First-principles data

triclinic Ag₂AlAsS₄ in P1, (001) biaxial strain, ε = +2.4% / HISS (remark: doubtful: the cells may differ in a second way, such as a distortion that only some of them made, so their differences needn't come from the stated change) / theoretical direct band gap 3.380 eV / strain energy -1.344 meV per atom / ⟨σ_∥⟩ (tension positive) 0.082 GPa
a-Si₄N₂O₅, Ta_Si, site-to-site average / HSE06 (remark: this method missed its lab check in oxides; a learned potential made the glass; HSE06 spreads holes too much in silica; often inside a band) / vertical defect level above E_v, charge state 0 to -1 5.77 eV / vertical charge transition level below the CBM, charge 0 to -1 -0.32 eV
La4Sb2AsTe in P2/m / r2SCAN+rVV10 / abs. cross section per particle volume (small sphere in water, 400–700 nm) 11 μm²/μm³ / abs. cross section per particle volume (small sphere in water, 700–1350 nm) 3.5 μm²/μm³
triclinic GaNpO₄(OH)₂ in P-1 / r2SCAN / hole mass along an axis tilted 17° from [10−1] 1.2 mₑ / hole mass along an axis tilted 19° from [111] 2.5 mₑ / hole effective mass m_h* at 15° from the b* axis 3.8 mₑ
tetragonal ScFe₄B₄ in P4₂/n / r2SCAN / plasma energy ħω_p 1.21 eV / root mean square (RMS) electron velocity on the Fermi surface 1.22 ×10⁵ m/s / ρ_0λ product 44.3 ×10⁻¹⁶ Ω m² / minimum unscreened plasma frequency 1.15 eV / ω_p,max 1.33 eV / best-axis ρλ 41.0 ×10⁻¹⁶ Ω m²
monoclinic VB₂O₄ in P2₁/c / r2SCAN+DMFT at 600 K / percentage of magnetic-ion-derived states at the poorer edge of the DMFT gap E_g, reported as 0 if E_g is zero or set by a wide band 88 %
C11b Ti₂Pd, (100) biaxial strain, ε = -4.5% / HSE06 / near-Fermi-level density of states (DOS, window half-width ≈ 0.2 eV) 0.542 states/eV per atom / average Fermi velocity 5.021 10⁵ m/s / strain energy 54.58 meV per atom / ⟨σ_∥⟩ (tension positive) -11.85 GPa
bilayer LuOBr / r2SCAN+rVV10 (remark: this method failed a lab check: normal stiffness) / k_n 39.7 GPa/nm
tetragonal Mn₃Au₄ in I4/mmm / GAM (remark: not the ground state; doubtful: it includes the strain energy of another functional's geometry) / formation enthalpy 0.0 eV per atom
tetragonal Pd₂AuZn₃ in P4/mmm, Ag_Pd, dopant: Ag, 12.5% / OFR2 / near-Fermi-level density of states (DOS, window half-width ≈ 0.4 eV) 0.318 states/eV per atom
Cu2FeI4 in I-42m / r2SCAN+U+rVV10 / theoretical electronic band gap 1.5 eV
half-Heusler ScRhTe, hole carriers / r2SCAN+SOC (remark: The undoped crystal's own electrons and holes change the coefficient by 10 μV/K or more up to 10¹⁹ per cm³ at 900 K, and the second set's often at heavier doping and lower temperature too. Those values hang on the gap, and on giving electrons and holes the same relaxation time. r2SCAN usually makes a gap too narrow. HSE06 gives these bands a gap of 0.91 eV) / Seebeck coefficient (1e+18 cm⁻³ doping, 600 K) 526 μV/K / Seebeck coefficient (1e+19 cm⁻³ doping, 600 K) 334 μV/K / Seebeck coefficient (1e+20 cm⁻³ doping, 600 K) 164 μV/K / Seebeck coefficient (1e+21 cm⁻³ doping, 600 K) 64 μV/K